crystal; symmetry; case; theory; remark; result; lab value
PbGa2O4; Ama2; -; HSE06 with spin-orbit coupling; -; "HSE06 single-axis weight of the spin polarisation at the bottom of the conduction band 100 %; HSE06 spin-splitting energy ΔE at the CBM 241 meV; HSE06+SOC band gap 4.54 eV; fraction of the valence-band-edge spin texture along a single axis (HSE06) 67 %; HSE06 spin splitting at the valence band maximum 10 meV; HSE06 conduction-band-edge Rashba constant 1.13 eV Å"; -
Li2BaPbF6; R3; -; GGA-PBEsol; -; theoretical smallest direct gap 5.31 eV; -
Mn2Ni2GeSb; P-4m2; -; r²SCAN; -; enthalpy of formation -0.30 eV atom⁻¹; -
Cs3BaSbTe; P-6m2; -; r2SCAN+rVV10; -; "D_calc 4.94 g/cm³; energy above the convex hull of competing phases 40 meV per atom; E_coh per atom 2.74 eV atom⁻¹"; -
CoNiSi2; P4/mmm; -; r²SCAN; -; enthalpy of formation -0.27 eV atom⁻¹; -
spinel-type Li2MoO4; -; -; GGA-PBEsol; -; effective mass of electrons 2.28 m_0; -
K2PdH4; I4/mmm; -; r2SCANh; -; theoretical bandgap 3.76 eV; -
TlBa2TeO6; R-3; -; r²SCAN; -; magnetic moment per atom 0.00 μB per atom; -
Si; P42/mnm; -; HSE; -; theoretical bandgap 1.85 eV; Si (Fd-3m): band gap = 1.1 eV (bulk)
wurtzite GaP; P63mc; -0.75% biaxial strain in the (0001) plane; r²SCAN; -; "wavenumber of the lowest-lying optical phonon at the Brillouin zone centre (negative if imaginary) 81.66 cm⁻¹; orientationally averaged electronic relative permittivity εr,∞ 9.150; long-wavelength index of refraction (isotropic average) 3.025"; "unstrained GaP (F-43m): electronic permittivity = 9.1 (300 K); unstrained GaP (zincblende, F-43m): refractive index = 3.452 (about 540-590 nm where possible)"
SrLaAl6; P4/nmm; -; r²SCAN; the magnetic order is undecided; "maximum local moment m_max 0.20 μ_B; saturation magnetization 0.00 T; abs(P(EF)) 0.0 %; min(E_non-FM) − EFM -2 meV per magnetic atom"; -
RbSrAs; F-43m; -; HSE; -; average volume per atom 38.9 Å³ per atom; -
tetragonal BaTiO3; -; -; r²SCAN; -; "D_calc 5.96 g/cm³; energy above the convex hull of competing phases -38 meV per atom; E_coh per atom 6.44 eV atom⁻¹"; density = 5.9 g/cm³
Y2Sc4AlGaN8; Cmmm; -; PET-OMAD-S (machine-learned potential); -; "shear modulus (VRH average) 125.5 GPa; E_Hill 308.4 GPa; maximum zone-centre vibrational frequency of the computational cell 678.6 cm⁻¹; VRH Poisson's ratio 0.229; longitudinal sound velocity vl (polycrystalline) 8.365 km s⁻¹; transverse acoustic velocity vT in polycrystalline form 4.961 km s⁻¹"; -
BeAlB; P-3m1; -; r²SCAN; -; "shear modulus G 140 GPa; tensile modulus 316 GPa"; -
Rh3Sn; P63/mmc; -; GGA-PBE; -; enthalpy of formation -0.25 eV atom⁻¹; -
Ga2(BO3)F3; P321; -; r²SCAN; -; average volume per atom 9.5 Å³ per atom; -
MnNpF6; Fm-3m; -; r2SCAN+U; -; D_calc 4.31 g/cm³; -
YOCl; R-3m; -; r²SCAN; -; "VB1–VB2 splitting at the VBM 0.49 eV; smallest vertical gap to the next band up among states near the conduction band edge 1.41 eV; minimum energy spacing between the highest and second-highest valence bands near the band edge 0.39 eV; mean m* of the heavier charge carrier (r²SCAN) 2.38 m_0; ⟨m*⟩(heavier carrier)/⟨m*⟩(lighter carrier) in r2SCAN 1.82"; -
LiNiO2; C2/m; -; r²SCAN; -; "D_calc 4.89 g/cm³; energy above the convex hull of competing phases 19 meV per atom; E_coh per atom 4.52 eV atom⁻¹"; LiNiO2 (R-3m): density = 4.8 g/cm³
InGaAl2N4; P-42m; neutral N_i, 64-atom cell, chemical potentials of the pure elements; GGA-PBE; doubtful: it includes the strain energy of another functional's geometry; energy of formation 4.04 eV; -
GeSiO4; I-4; -; GGA-PBEsol; doubtful; directionally averaged hole effective mass (harmonic mean) 5.460 m_0; -
antifluorite Na2Se; Fm-3m; ε = +3% along [001], all other strain components zero; HSE06+D3(BJ); -; theoretical bandgap 2.92 eV; -
LaZn3; Pm-3m; -; LDA; doubtful; ⟨vF⟩ 3.225 10⁵ m/s; -